According to r2SCAN, hexagonal U3TiGe5 [P6_3/mcm, #193] has a magnetization M of 0.24 Bohr magnetons per atom. At the r2SCAN+U+rVV10 level, Mn3GeI8 [R-3m] shows a magnetization M of 0.00 Bohr magnetons per atom. At the PBE level, A15 V3Sn [Pm-3n, #223] shows a magnetization M of 0.00 Bohr magnetons per atom. According to r2SCAN, orthorhombic Sc3Fe4P4 [Immm, #71] has a magnetization M of 0.00 Bohr magnetons per atom. According to r2SCAN+rVV10, monoclinic Y2PtP2S [Pm, #6] has a magnetization M of 0.00 Bohr magnetons per atom. According to HSE06, rhombohedral VPbO2 [R-3m, #166] (uniaxially strained by -2% along [11-20]) has a magnetization M of 0.48 Bohr magnetons per atom. According to r2SCAN, Ta4FeSi [P4/mcc] has a magnetization M of 0.00 Bohr magnetons per atom. According to TM, TiTaCo4Ag2 [P-4m2] has a magnetization M of 0.10 Bohr magnetons per atom.